Computed values

Within r2SCAN, the H interstitial in NiRh2 (space group Immm) is found to have a change in total magnetization of the cell upon insertion of one H atom of 1.31 μB and a net moment loss −ΔM on addition of one H atom of -1.31 μB.